Simulation summary

## ScTe [P-6m2]
hybrid DFT (HSE06) results
calculated energy gap: 0.00 eV

## CoY6Se5 [C2/m]
DFT (r2SCAN) results
magnetization: 0.040 T
electron spin polarisation at ε_F: -100 %

## magnesium germanium phosphide [P-4m2]
DFT (r2SCAN) results
electron mass m* in the basal (ab) plane: 0.19 m_0
c-axis electron effective mass: 0.24 m_0

## zirconium trisulfide [Cmcm], positive charge carriers (holes)
HSE06 with spin–orbit coupling results
peak τ-scaled power factor σS²/τ at room temperature under the constraint abs(S) ≥ 100 μV K⁻¹: 9.8 ×10¹⁰ W/(m K² s)

## PdPtCo2Si2 [P4mm]
DFT (r2SCAN) results
remark: without LO-TO splitting
highest Γ-point phonon frequency: 434 1/cm

## C2/c Ba2ZnO3 (001) with an I41/amd BaCu2O2 (001) overlayer, coincidence cell 2
r2SCAN+rVV10 with HSE06 band edges results
VBO (BaCu2O2 − Ba2ZnO3): 1.36 eV
CBO (BaCu2O2 − Ba2ZnO3): -0.528 eV

## Ta [Im-3m]
DFT (r2SCAN) results
average linear thermal expansion coefficient at room temperature: 6.5 ppm/°C
average linear CTE (300–1000 K): 6.8 ppm/°C
mean linear CTE at room temperature (full QHA): 6.7 ppm/°C
electronic contribution to the thermal expansion coefficient: 0.2 ppm/°C
thermodynamic Gruneisen parameter (300 K): 1.69
thermal pressure coefficient γ_V at room temperature: 3.9 MPa/K
experimental value: linear thermal expansion coefficient = 6.7 10⁻⁶/K (mean up to 100 C), Grüneisen parameter = 1.69 (at normal volume (V/V0 = 1))

## InGeIBr4 [C2/m]
r2SCAN+rVV10 results
E above hull: 99 meV atom⁻¹
cohesive energy E_c: 2.68 eV atom⁻¹
crystallographic density D_x: 3.98 g/cm3
formation energy E_f calculated with spin–orbit coupling (SOC): -0.658 eV atom⁻¹

## Sc3Ni2IrSn3 [P-62m]
DFT (r2SCAN) results
unsigned quadrupole coupling constant (QCC) of Ni: 20.8 MHz
highest zero-field quadrupole resonance frequency of the Ni nuclei: 10.4 MHz
electric field gradient V_zz at Sn: 10.7 ×10²¹ V/m²
Sn quadrupolar asymmetry parameter η_Q: 0.48

## ordered RhGe0.25Si0.75 [Pm]
DFT (r2SCAN) results
bulk modulus B_0: 201 GPa

## Pb3CdSSe3 [Imm2], sheet, 1 layer
HLE17 results
remark: doubtful
surface ionization potential (IP): 5.76 eV

## ordered Mg0.75Zn0.25O [Pm-3m], Zn_i
r2SCAN with HSE06 band edges results
remark: further charges may be stable
zero-phonon line energy E_ZPL for capture of a hole by the defect with charge +1: 3.28 eV
reorganization energy for hole capture by the q = +1 defect: 1.05 eV
average vibrational quantum for hole capture by a center of charge +1: 69 meV
classical activation barrier to radiationless hole capture at a centre of charge +1: 1.19 eV
PL band maximum ħω_max for radiative capture of a VBM hole in charge state +1: 2.23 eV
PL band width W(300 K) for hole capture by the +1 state: 0.68 eV

## CuGeF6 [P-31c]
DFT (r2SCAN) results
largest atomic spin magnetic moment: 0.823 Bohr magnetons

## chromium(III) oxychloride, two-dimensional (2D) nanosheet, uniaxial strain of -0.5% in the sheet plane, transverse to the shortest primitive vector
PBEsol+U results
total magnetic moment per atom: 1.00 Bohr magnetons per atom

## MgSnP2 [I-42d], at 300 K
DFT (r2SCAN) results
lattice thermal conductivity along the a axis within a single 100 nm grain: 6.5 W/(m K)
κ_L along b in a single 100 nm grain: 6.5 W/(m K)
lattice thermal conductivity κ_L of an individual 100 nm crystallite along the c axis: 7.2 W/(m K)

## LiTaRuPb [F-43m]
DFT (r2SCAN) results
directionally averaged hole effective mass (harmonic mean): 0.595 m_0